{"formula": "S2 Sn1", "sg": "I4̄2d", "xc": "DFT (r2SCAN)", "volume of the unit cell [Å³]": 345.4, "number of atoms in the cell": 12}
{"formula": "C1 Si1 W2", "sg": "Pmm2", "xc": "HSE12+SOC", "volume of the unit cell [Å³]": 51.65, "number of atoms in the cell": 4, "volume per atom [Å³]": 12.91}
{"formula": "Nb1 Pt2", "sg": "Immm", "xc": "DFT-PBEsol", "volume of the unit cell (6 atoms) [Å³]": 93.09}
{"formula": "bcc Nb", "xc": "DFT-PBEsol", "volume of the unit cell (2 atoms) [Å³]": 35.42}
{"formula": "Hf4ZnSnN2", "sg": "P-6m2", "xc": "DFT-PBEsol", "volume of the unit cell [Å³]": 126.1, "number of atoms in the cell": 8, "volume per atom [Å³]": 15.76}
{"formula": "F6 Sn1 Zn1", "sg": "R3̄", "xc": "PBE0", "volume of the unit cell (hexagonal axes, Z = 3) [Å³]": 348.5, "volume per atom [Å³]": 14.52}
{"formula": "Al3 C3 Cr4 Mo2", "sg": "C2/c", "xc": "DFT (r2SCAN)", "volume of the unit cell [Å³]": 567.4, "number of formula units Z": 4}
{"formula": "NbPtZn", "sg": "P-6m2", "xc": "hybrid DFT (HSE06)", "volume of the unit cell [Å³]": 45.96, "number of atoms in the cell": 3, "volume per atom [Å³]": 15.32}